{"compound": "Au4In3Sn3", "space_group": "P3m1", "system": "Au-site Pt (site 4 of 4), 25% Pt-doped", "method": "r²SCAN", "DOS within ~0.4 eV of EF [states/eV per atom]": 0.331}
{"compound": "CaPdY", "space_group": "I4mm", "method": "r²SCAN", "Ca 3d projected DOS at the Fermi level (states/eV per Ca atom)": 0.59, "Y 4d projected DOS at the Fermi level (states/eV per Y atom)": 0.96, "Pd 4d projected DOS at the Fermi level (states/eV per Pd atom)": 0.16}
{"compound": "CrLu2O6", "space_group": "P2_1/m", "method": "r2SCAN+U", "cell volume per atom [Å³ per atom]": 12.7}
{"compound": "HgSeSn(10-10)", "space_group": "P3m1", "system": "Hg termination above Sn", "method": "r2SCAN+rVV10", "vacuum work function [eV]": 3.81}